Simulation summary

formula  space group  case  theory  remark  result
tetragonal Ba$_2$Pd  I4/mmm  -  MACE-MPA-0 (machine-learned potential)  -  lowest optical-branch frequency at the BZ center (negative for an imaginary mode) 32.34 cm^-1
SrScPt2Zn  I-4m2  -  DFT (r2SCAN)  -  product of resistivity and electron mean free path along the least favourable axis 21.9 ×10⁻¹⁶ Ω m²
SnGe2SiO8  P-4  -  DFT (r2SCAN)  -  bulk modulus B$_0$ 24 GPa
tetragonal Fe$_4$CoB$_2$P  I4/mcm  -  DFT (r2SCAN)  -  electric field gradient V$_{zz}$ at B 0.20 ×10²¹ V/m²; EFG asymmetry (B) 0.41; B NQCC (absolute value) 0.193 MHz; highest B NQR frequency 0.099 MHz; electric field gradient V$_{zz}$ at P 2.91 ×10²¹ V/m²; EFG asymmetry (P) 0.00
MnMoAs2  Pmn21  spins up-up-down-down  DFT (LDA)  -  largest single-site spin moment (m$_{max}$) 1.863 μB; energy relative to the solution from a ferromagnetic initial guess 126.8 meV per Mn atom
polarite (PdBi)  -  -  DFT (r2SCAN)  with spin-orbit coupling  energy above the convex hull of competing phases 52 meV atom⁻¹
orthorhombic neodymium metaphosphate  C222$_1$  (010) slab, terminated by 2 O, with 2 P beneath  DFT (r2SCAN)  -  surface relaxation Δz of the outer O atoms (relative to the slab center, outward positive) 0.04 Å
monoclinic ScSbSe$_3$  P2$_1$/m  hole-type charge carriers  HSE06 + SOC  -  Seebeck coefficient S at T = 900 K and doping concentration 1e+18 cm⁻³ 552 μV K⁻¹; Seebeck coefficient S at T = 900 K and doping concentration 1e+19 cm⁻³ 368 μV K⁻¹; Seebeck coefficient S at T = 900 K and doping concentration 1e+20 cm⁻³ 181 μV K⁻¹; Seebeck coefficient S at T = 900 K and doping concentration 1e+21 cm⁻³ 50 μV K⁻¹
hexagonal LiLuSn  P6$_3$mc  -  DFT (r2SCAN)  -  tin 5p occupation number per atom 3.5; occupied Sn 5p band centre relative to E$_F$ -2.03 eV
tetragonal magnesium manganite  I4$_1$/a  -  r2SCAN+U  -  square root of the per-axis mean-square displacement (MSD) of Mg at 0 K 0.049 Å; square root of the per-axis mean-square displacement (MSD) of Mn at 0 K 0.038 Å; square root of the per-axis mean-square displacement (MSD) of O at 0 K 0.054 Å
cubic Cs$_2$RbAuF$_6$  Fm$\bar{3}$m  -  r2SCAN shifted to the HSE06 gap  -  energy at which direct absorption first reaches 10 per micrometre 3.11 eV; α at 589 nm (direct transitions only) 0.00 per μm; maximum theoretical PV efficiency for a 0.5-micrometer-thick absorber (direct absorption only) 0.7 %
orthorhombic CaZnAl  Imm2  -  DFT (r2SCAN)  -  volume 22 Å3/atom
tetragonal Ta$_4$CuGe  P4/mcc  -  DFT (r2SCAN)  -  germanium 4p occupation number per atom 3.0; occupied Ge 4p band centre relative to E$_F$ -4.36 eV
orthorhombic BaIn  Cmcm  -  DFT (r2SCAN)  metallic, and in good metals electrons carry most of the heat  electronic thermal conductivity κ$_e$ at 300 K estimated using the Wiedemann-Franz law 11 W/m·K; B/G 1.47; speed of longitudinal sound waves 2.82 km/s; speed of sound (transverse waves) 1.69 km/s; mean sound velocity v$_m$ 1.86 km/s; Debye temperature 167 K; minimum phonon thermal conductivity 0.31 W/m·K
Ti4CN3  P2/m  -  DFT (PBEsol)  without LO-TO splitting  highest optical phonon frequency at Γ 746 cm^-1
trigonal Sn$_3$PtS$_8$  P$\bar{3}$m1  -  PET-MAD-S 1.6+D3(BJ) (machine-learned potential)  -  E$_{form}$ -0.6 eV/atom
monoclinic KRbLaYTe$_2$S$_2$  P2/m  -  HISS  -  transverse sound velocity v$_t$ of the polycrystalline aggregate 2.248 km/s; Debye temperature derived from elastic moduli 229.3 K
AuSnBi  F-43m  -  hybrid DFT (HSE06)  -  E$_{form}$ 0.0 eV/atom
orthorhombic CaRh$_2$Al$_{10}$  Cmcm  -  DFT (r2SCAN)  -  real part of the dielectric function at 633 nm 2.4; imaginary dielectric function ε$_2$(633 nm) 38
orthorhombic Y$_2$GaSnGe  Pmmn  -  DFT (r2SCAN)  -  product of resistivity and electron mean free path along the least favourable axis 44.9 ×10⁻¹⁶ Ω m²
tetragonal Sr$_2$MgIr$_4$Ga$_3$  P$\bar{4}$m2  193Ir Mössbauer effect  DFT (r2SCAN)  -  site-averaged isomer shift δ$_{IS}$ (rel. to Ir metal) 0.53 mm/s
SrNi3  R-3m  -  DFT (r2SCAN)  -  imaginary part of the interband dielectric function at 0.5 eV 64; imaginary part of the interband dielectric function at 0.75 eV 25; imaginary part of the interband dielectric function at 1 eV 25; imaginary part of the interband dielectric function at 1.25 eV 21; imaginary part of the interband dielectric function at 1.5 eV 15; imaginary part of the interband dielectric function at 2 eV 12
cubic Tl$_2$Pd$_2$O$_7$  Fd$\bar{3}$m  -  r2SCAN shifted to the HSE06 gap  -  α at 589 nm (direct transitions only) 0.00 per μm; maximum theoretical PV efficiency for a 0.5-micrometer-thick absorber (direct absorption only) 3.6 %
1T-platinum diselenide  -  -  HSE06 + SOC  -  a-axis Seebeck coefficient α$_a$ (undoped, T = 300 K) -137 μV K⁻¹; a-axis Seebeck coefficient α$_a$ (undoped, T = 600 K) -140 μV K⁻¹; a-axis Seebeck coefficient α$_a$ (undoped, T = 900 K) -124 μV K⁻¹; thermopower S (undoped, c direction, 300 K) -46 μV K⁻¹; thermopower S (undoped, c direction, 600 K) -68 μV K⁻¹; thermopower S (undoped, c direction, 900 K) -78 μV K⁻¹